Simulation summary

DFT-r2SCAN run on In2Au4AgCa [R-3m] finished: stiffness coefficient c11 = 136 GPa, stiffness coefficient c12 = 77.2 GPa, stiffness coefficient c13 = 58.4 GPa, stiffness coefficient c33 = 44.8 GPa, stiffness coefficient c44 = 14.0 GPa, stiffness coefficient c14 = -18.0 GPa
DFT-r2SCAN run on Sc2GaAl2 [Amm2] finished: stiffness coefficient c44 = 76.8 GPa, stiffness coefficient c55 = 60.1 GPa, stiffness coefficient c66 = 94.5 GPa
r²SCAN+rVV10 run on CrInTe4 [C2/m] finished: stiffness coefficient c11 = 69.1 GPa, stiffness coefficient c12 = 29.9 GPa, stiffness coefficient c13 = 37.0 GPa, stiffness coefficient c22 = 70.7 GPa, stiffness coefficient c23 = 44.6 GPa, stiffness coefficient c33 = 67.6 GPa
DFT-r2SCAN run on Ru2TiSc [Fm-3m] finished: stiffness coefficient c11 = 361 GPa, stiffness coefficient c12 = 106 GPa, stiffness coefficient c44 = 64.7 GPa
r²SCAN+U run on CoCuP2O7 [P1] finished: stiffness coefficient c45 = 0.9 GPa, stiffness coefficient c46 = -0.9 GPa, stiffness coefficient c56 = 2.7 GPa
DFT-r2SCAN run on type-I clathrate Sn finished: stiffness coefficient c11 = 64.7 GPa, stiffness coefficient c12 = 23.6 GPa, stiffness coefficient c44 = 21.5 GPa
DFT-r2SCAN run on Si2BP [I-42d] finished: stiffness coefficient c11 = 235 GPa, stiffness coefficient c12 = 71.9 GPa, stiffness coefficient c13 = 71.3 GPa, stiffness coefficient c33 = 233 GPa, stiffness coefficient c44 = 125 GPa, stiffness coefficient c66 = 126 GPa
DFT-r2SCAN run on VMnMgS4 [Imm2] finished: stiffness coefficient c11 = 127 GPa, stiffness coefficient c12 = 41.4 GPa, stiffness coefficient c13 = 65.4 GPa, stiffness coefficient c22 = 128 GPa, stiffness coefficient c23 = 72.7 GPa, stiffness coefficient c33 = 93.5 GPa